(105)-oriented In₂Ge₂Te surface in I4₁/amd, no. 141 | r²SCAN+rVV10 | work function: 4.60 eV
TaCr2 in P63/mmc, (10-10) surface, ending in Ta2Cr over 2 Cr | r2SCAN | work function: 4.34 eV
(100)-oriented Ni₂MgSc₆ surface in Immm, no. 71, spin polarization neglected | r2SCAN | work function: 3.01 eV
TaB in Cmcm, (041) surface | PBEsol | work function: 4.65 eV [measured: TaB (Cmcm): work function = 2.9 eV]
orthorhombic PtSi in Pnma, (001) surface, ending in Si over Pt | r2SCAN | work function: 4.86 eV [measured: PtSi (Pnma): work function = 4.97 eV]
Zr4SiC3 in P63/mmc, (10-12) surface | r2SCAN | work function: 3.40 eV
(110)-oriented Al₁₀Fe₂Ce surface in Cmcm, no. 63, a half layer of Al termination above Al | r2SCAN | work function: 4.32 eV
(101̄0)-oriented CoLa₂Si₃ surface in P6/mmm, no. 191, a half layer of La termination above 2 Si | r2SCAN | work function: 2.68 eV
(310)-oriented Pd₅Ti₂ surface in C2/c, no. 15 | r2SCAN | work function: 4.14 eV
(110)-oriented MgBa₅ surface in P4/mmm, no. 123, d_slab = 9.2 Å | r2SCAN | work function: 2.35 eV
(111)-oriented Al₂Ru₃B₂ surface in Cmmm, no. 65, B termination above Ru | r2SCAN | work function: 4.96 eV
(001)-oriented Pt₂Ge₃ surface in Pnma, no. 62 | r2SCAN | work function: 4.65 eV
Rh3SbTe2 in Cmcm, (131) surface | r²SCAN+rVV10 | work function: 4.71 eV
(112)-oriented Au₅Mn₂ surface in C2/m, no. 12, Au5Mn2 termination above Au5Mn2 | r2SCAN | work function: 4.77 eV
(010)-oriented GaFe₅ surface in Cmmm, no. 65, Fe termination above Fe and Fe | r2SCAN | work function: 4.76 eV
(011̄5)-oriented VGaO₂ surface in R3̄m, no. 166, a half layer of Ga termination above O | r2SCAN | work function: 3.76 eV
(112̄0)-oriented InAg₃Au surface in R3m, no. 160, d_slab = 8.9 Å | r2SCAN | work function: 4.17 eV
YVOSe2 in C2/m, (001) surface, ending in Se over Y | r2SCAN | work function: 3.63 eV
TaMo3S4Se4 in Pm, sheet, 2 layers | rev-vdW-DF2 (remark: doubtful) | work function: 5.48 eV
MgRhGa in P-3m1, (01-12) surface | r2SCAN | work function: 4.16 eV
(010)-oriented AgSr₄ surface in Fdd2, no. 43, d_slab = 11.3 Å | PBEsol | work function: 2.55 eV
ThPd5Ag2 in I4/mmm, (114) surface | r²SCAN+rVV10 | work function: 4.22 eV
(101̄1)-oriented Al₉FeMg₃Si₅ surface in P6̄2m, no. 189, Al termination above MgSi | r2SCAN | work function: 4.27 eV
HfCu4Si2 in P42/mnm, (111) surface | r2SCAN | work function: 4.12 eV
YZn in Cmcm, (010) surface | r2SCAN | work function: 3.08 eV
AuAl in Pnma, (100) surface, 9.3 Å film | v2-sregTM | work function: 4.31 eV
(110)-oriented L12 Al₃Ti surface, a half layer of TiAl termination above 2 Al | r2SCAN | work function: 4.20 eV
SnPdSe₂, slab model of the (112̄0) surface, roughly 8 angstroms thick, using the ordered phase's crystallographic axes, outermost tin atoms replaced by germanium | r2SCAN | work function: 4.81 eV
(001)-oriented Bi₂Rh₂La surface in P2₁/m, no. 11, a half layer of La termination above Bi | r2SCAN | work function: 2.53 eV
(101)-oriented GaZn₂Rh₄Hf surface in P4/mmm, no. 123, 2 Zn termination above Rh | r2SCAN | work function: 4.37 eV
(001)-oriented In₆IrSr surface in Pmma, no. 51, In termination above Sr | r2SCAN | work function: 3.88 eV
MnFe2Ge2 in Pmma, (100) surface, ending in MnFe over FeGe2 | r2SCAN | work function: 3.53 eV